formula, symmetry, theory, hull distance [meV atom⁻¹], cohesion energy [eV atom⁻¹], crystal density [g/cm^3], ΔEf with SOC [eV atom⁻¹]
Ag1 Bi1 Na2, Cmcm, r2SCAN+rVV10, 10, 2.33, 5.62, -0.322